At the PBEsol level, TiSi3C4 [P-4m2, #115] shows a cell volume V of 87.70 Å³ and a number of formula units Z of 1.
According to r²SCAN, Ta4Pd5Au [Cmmm] has a cell volume V (Z = 2) of 321.8 Å³.